Computed values

According to r2SCAN, Ra<sub>3</sub>TcO<sub>6</sub> [C2/m] has an energy above the hull (EAH) of 0.0 meV per atom, an energy of cohesion of 5.15 eV atom⁻¹, a calculated density of 8.09 g/cm³ and a ΔH<sub>f</sub> (incl. SOC) of -2.381 eV atom⁻¹.
At the r2SCAN+rVV10 level, Cs<sub>2</sub>RbOCl [Cmcm] shows an energy above the hull (EAH) of 25 meV per atom, an energy of cohesion of 2.93 eV atom⁻¹ and a calculated density of 4.12 g/cm³.
At the r2SCAN+rVV10 level, Ba<sub>3</sub>SnP<sub>4</sub> [Pnma] shows an energy above the hull (EAH) of 37 meV per atom, an energy of cohesion of 4.07 eV atom⁻¹, a calculated density of 4.63 g/cm³ and a ΔH<sub>f</sub> (incl. SOC) of -1.024 eV atom⁻¹.
According to r2SCAN, potassium pentafluoroaluminate (K<sub>2</sub>AlF<sub>5</sub>) [P4/mmm] has an energy above the hull (EAH) of 10 meV per atom, an energy of cohesion of 4.73 eV atom⁻¹ and a calculated density of 2.59 g/cm³. In the lab, K2AlF5 (K2AlF5-3, orthorhombic Pbcn) shows a density of 2.97 g/cm³ (single crystal, 293 K, X-ray density, single-crystal X-ray diffraction).
At the r2SCAN+U level, Cr(PO<sub>4</sub>)F [C2/c] shows an energy above the hull (EAH) of 45 meV per atom and a calculated density of 3.37 g/cm³.
At the r2SCAN level, Ag2NbV2S6 [P-1] shows an energy above the hull (EAH) of 50 meV per atom, an energy of cohesion of 4.46 eV atom⁻¹ and a calculated density of 4.60 g/cm³.
At the r2SCAN+rVV10 level, niobium pentafluoride (NbF<sub>5</sub>) [Pnma] shows an energy above the hull (EAH) of 25 meV per atom, an energy of cohesion of 5.20 eV atom⁻¹ and a calculated density of 3.37 g/cm³. As measured, NbF5 (monoclinic, C2/m) has a density of 3.54 g/cm³ (calculated from X-ray cell).
At the r2SCAN+U level, NpSnCl6 [R-3] shows an energy above the hull (EAH) of 74 meV per atom and a calculated density of 3.90 g/cm³.
At the r2SCAN+U level, CuCrSbO<sub>6</sub> [P4<sub>2</sub>nm] shows an energy above the hull (EAH) of 55 meV per atom, a calculated density of 6.01 g/cm³ and a ΔH<sub>f</sub> (incl. SOC) of -1.475 eV atom⁻¹.
According to r2SCAN, Na<sub>2</sub>HPO<sub>4</sub>·H<sub>2</sub>O [P-1] has an energy above the hull (EAH) of 0.0 meV per atom, an energy of cohesion of 4.30 eV atom⁻¹ and a calculated density of 2.42 g/cm³.
At the r2SCAN+U+rVV10 level, Fe(SO4)2 [C2/m] shows an energy above the hull (EAH) of 153 meV per atom and a calculated density of 2.95 g/cm³.
At the r2SCAN level, GdClF<sub>2</sub> [Cmcm] shows an energy above the hull (EAH) of 0.0 meV per atom, an energy of cohesion of 5.58 eV atom⁻¹ and a calculated density of 5.84 g/cm³.